DFT results

CuIn2Se4 (Fd-3m), spin-orbit: if heavy by phonons alone in r2SCAN, at 300 K => phonon contribution to the electrical resistivity at 300 K 44.92 μΩ-cm, conduction-electron mean free path at 300 K calculated with r2SCAN plus any correction for spin-orbit interaction 7.3 nm
HfB (Cmcm), spin-orbit: if heavy by the Boltzmann equation for a metal (on r2SCAN's electron-phonon coupling, with PBEsol's spin-orbit correction) => phonon contribution to the electrical resistivity at 300 K 17.20 μΩ-cm, minimum over directions of the phonon-limited resistivity ρ at 300 K (r2SCAN, with SOC correction if any) 10.18 μΩ-cm, ratio of worst-direction to best-direction resistivity in r2SCAN, after any SOC correction 2.97, conduction-electron mean free path at 300 K calculated with r2SCAN plus any correction for spin-orbit interaction 7.0 nm, Drude relaxation time at 300 K (r2SCAN, with any spin-orbit correction) 10.9 fs, r2SCAN resistivity of a square wire of width 8 nm at 300 K, including any spin-orbit correction 15.0 μΩ-cm
MnCoGa (P-3m1) by phonons alone in PBEsol, with the spins held in order, at 300 K (remark: relaxed again into space group P3m1) => phonon contribution to the electrical resistivity at 300 K 212.75 μΩ-cm, phonon-limited electron mean free path at 300 K 1.2 nm